DFT results

Task: estimate the r²SCAN result for NH4La(SO4)2 (P21/m).
Answer: bulk modulus B 42 GPa